DFT results

interfacial tin impurity on silicon lattice sites, CoSi₂(110) on Si(110), sheet concentration of 1.59×10¹⁴ atoms/cm² by HSE (remark: an idealized interface; the same calculation in r2SCAN failed its lab check) → shift of the electron barrier (doped less clean) -0.04 eV
Cl interstitial defect at the TiSi₂ (C54)(010) / Si(001) interface, sheet concentration of 1.35×10¹⁴ atoms/cm² by r²SCAN (remark: another sort of site lies lower; a lone dopant may differ; an idealized interface; this method failed its lab check) → shift of the electron barrier (doped less clean) -0.05 eV
interfacial aluminum impurity on germanium lattice sites, NiGe(001) on Ge(001), sheet concentration of 1.03×10¹⁴ atoms/cm² by HSE (remark: the Fermi level reaches a band edge; a coarse k-mesh; this method puts another site lower; an idealized interface; the same calculation in r2SCAN failed its lab check) → shift of the electron barrier (doped less clean) -0.01 eV